First-principles data

BEEF-vdW gives tetragonal TaIrPtNi [No. 119] a lowest optical phonon at the zone centre (negative if imaginary) of 112.1 cm⁻¹.